First-principles data

- monoclinic Ca2HfTiO6 [Pc]: r²SCAN unit cell volume 240.0 Å³, number of formula units Z 2, volume per atom 12.00 Å³
- rhombohedral SrCdInBi2 [R-3m]: r²SCAN unit cell volume (hexagonal axes) 1037 Å³, number of formula units Z 6